[r²SCAN] CaMg2/AlGaN2(000-1) Schottky contact: interfacial energy per unit area (γ_int) = 0.36 J/m^2
[r²SCAN] Sc2Sb/Ge(110) Schottky contact: interfacial energy per unit area (γ_int) = -0.36 J/m^2
[r²SCAN] Ni2P on Ge(111): interfacial energy per unit area (γ_int) = 0.73 J/m^2
[r²SCAN] Pd2Ga/InAlAs2(001) Schottky contact: interfacial energy per unit area (γ_int) = 0.85 J/m^2
[r²SCAN] TiGe2/α-Ga2O3(0001) Schottky contact: interfacial energy per unit area (γ_int) = -2.12 J/m^2
[r²SCAN] ZrMo2 on GaP(001): interfacial energy per unit area (γ_int) = -0.47 J/m^2
[r²SCAN] ZrRu2 on diamond(001): interfacial energy per unit area (γ_int) = 3.21 J/m^2
[r²SCAN] Y2C on InAlAs2(001): interfacial energy per unit area (γ_int) = -1.87 J/m^2
[r²SCAN] LaS/BAs(001) Schottky contact: interfacial energy per unit area (γ_int) = 0.47 J/m^2
[r²SCAN] Er5Si3 on Si(111), with segregated As: interfacial energy per unit area (γ_int) = 0.04 J/m^2
[r²SCAN] CoAl/GaN(000-1) Schottky contact: interfacial energy per unit area (γ_int) = 0.84 J/m^2
[r²SCAN] ZrSi2/AlSb(001) Schottky contact: interfacial energy per unit area (γ_int) = 0.664 J/m^2
[r²SCAN] NbSi2/BeTe(110) Schottky contact: interfacial energy per unit area (γ_int) = 1.49 J/m^2
[r²SCAN] Pt3Ga/SiGe(100) Schottky contact: interfacial energy per unit area (γ_int) = -0.54 J/m^2
[r²SCAN] RuO2 on Ga2AsSb(001): interfacial energy per unit area (γ_int) = -1.87 J/m^2
[r²SCAN] Co2P/β-Ga2O3(-201) Schottky contact: interfacial energy per unit area (γ_int) = 1.76 J/m^2